{"compound": "Ba2LuNi3O7", "space_group": "Pmmm", "method": "r2SCAN meta-GGA", "remark": "another spin order may be lower", "total spin moment [μB per formula unit]": 4.98}
{"compound": "PbPtTe", "space_group": "P213", "method": "r2SCAN meta-GGA", "magnetic moment [μB per formula unit]": 0.00}